Mo2SSe2Te [R3m], -1.2% biaxial strain in the (0001) plane
functional: r2SCAN+D3(BJ)-ATM
V/N: 21 Å^3/atom

CaB2TeO6 [P2_1/c]
functional: r2SCAN meta-GGA
V/N: 12 Å^3/atom

Ti3Pd5 [P4/mmm], +2.4% uniaxial strain along [100]
functional: r2SCAN meta-GGA
V/N: 15 Å^3/atom

CuAu8 [I4/mmm]
functional: r2SCAN meta-GGA
V/N: 17 Å^3/atom

MgAgSe2O6 [C2/m]
functional: r2SCAN meta-GGA
V/N: 15 Å^3/atom

Ta6Nb5Rh [Immm]
functional: r2SCAN meta-GGA
V/N: 18 Å^3/atom

ScCuSO [R3m]
functional: MACE-MPA-0 (machine-learned potential)
V/N: 17 Å^3/atom

CsTlPb2Br6 [R3]
functional: r2SCAN+rVV10
V/N: 39 Å^3/atom

PdHg4 [Im-3m]
functional: r2SCAN meta-GGA
V/N: 25 Å^3/atom

Bi3CrSe6 [P2_1/m]
functional: r2SCAN+rVV10
V/N: 27 Å^3/atom

Rb2CuCl2F4 [I4/mmm]
functional: r2SCAN meta-GGA
V/N: 19 Å^3/atom

WSiC2 [P6_3mc]
functional: SCAN
V/N: 12 Å^3/atom